Within r2SCAN+rVV10, C₂₄H₂₆N₆O₄ (P1̄) is found to have an electron effective mass m* of 7.80 m₀.

NiIn₂Se₄ (P1) was studied in r2SCAN+rVV10, where its electron effective mass m* equals 1.40 m₀.

Within r²SCAN, Rb₂PdF₄ (P4/mmm) is found to have an electron effective mass m* of 4.90 m₀.

Na₃Bi₂MnSe₆ (P1̄) was studied in r2SCAN+rVV10, where its electron effective mass m* equals 1.10 m₀.

C10H4F2O2Se (Pnma) was studied in DFT-LDA, where its electron effective mass m* equals 2.87 m₀.

Within r2SCAN+rVV10, C₆H₉Cl₃O₃ (P2₁) is found to have an electron effective mass m* of 6.00 m₀.

AlGeO₃ (P3̄1m) was studied in r²SCAN, where its electron effective mass m* equals 0.45 m₀.

Within r2SCAN+rVV10, TlInGa₂Cl₈ (P3̄) is found to have an electron effective mass m* of 1.40 m₀.

K₂Ac₂RhO₇ (R3̄c) was studied in r²SCAN, where its electron effective mass m* equals 4.80 m₀.

Within MS0, Al3AsSb2 (P3m1) is found to have an electron effective mass m* of 0.15 m₀.

ordered Ba₀.₅Sr₀.₅F₂ (I4₁/amd) was studied in r²SCAN, where its electron effective mass m* equals 0.53 m₀.

NiCr(PO₄)₂ (P2₁/m) was studied in r2SCAN+U, where its electron effective mass m* equals 5.50 m₀.

Within DFT-LDA, Ag₂HgZrS₂TeSe (P1) (remark: doubtful) is found to have an electron effective mass m* of 0.73 m₀.

Within rVV10, C₂₆H₁₂Te₈ (P1̄) is found to have an electron effective mass m* of 2.01 m₀.

Within r²SCAN, In₃GaAl₆As₆Sb₄ (C2) (-1% uniaxial strain along [100]) is found to have an electron effective mass m* of 0.09 m₀.

Within PBEsol+D3(BJ), C₂₆H₂₆F₂N₂S₃ (P1̄) is found to have an electron effective mass m* of 3.20 m₀.

Within r2SCAN+U, Mn₂O₃F (Imma) is found to have an electron effective mass m* of 0.61 m₀.

Within r²SCAN, BaCuScS3 (Cmcm) is found to have an electron effective mass m* of 0.73 m₀.

CsRbCa₂P₂ (P4mm) was studied in r2SCAN+rVV10, where its electron effective mass m* equals 0.34 m₀.

SrCuTeO₅ (C2/c) was studied in r²SCAN, where its electron effective mass m* equals 5.30 m₀.

K2Sn2Si2O7 (P-3m1) was studied in r²SCAN, where its electron effective mass m* equals 0.56 m₀.

Within GLLB-SC, SiSeO (P31) is found to have an electron effective mass m* of 0.48 m₀.

Within r²SCAN, AcZnGeH (P3m1) is found to have an electron effective mass m* of 0.18 m₀.

Ca₂ZnBiSb (Cmc2₁) was studied in r2SCAN+rVV10, where its electron effective mass m* equals 0.32 m₀.

SrHfS₃ (P2₁/m) was studied in r²SCAN, where its electron effective mass m* equals 0.70 m₀.

Within GGA-PBEsol, NaCd₂GaO₄ (I4̄2m) is found to have an electron effective mass m* of 0.19 m₀.

Within GGA-PBEsol, Na₂BaSrBi₂ (P4̄m2) is found to have an electron effective mass m* of 0.13 m₀.

Within GGA-PBEsol, Al₅InP₂As₄ (P3m1) is found to have an electron effective mass m* of 0.33 m₀.

Within HISS, Ba₂MnP₂O₈ (C2/m) (-0.8% biaxial strain in the (001) plane) is found to have an electron effective mass m* of 0.83 m₀.

Within r2SCAN+rVV10, K₂N₂Se (C2/c) is found to have an electron effective mass m* of 1.40 m₀.

ordered Ga₀.₈Al₀.₂P (Imm2) was studied in r²SCAN (remark: doubtful), where its electron effective mass m* equals 0.34 m₀.

CuFeBr₂I₂ (P1) (+2% biaxial strain in the (001) plane, other dimensions held) was studied in r²SCAN (remark: doubtful: two programs disagree under PBEsol), where its electron effective mass m* equals 5.20 m₀.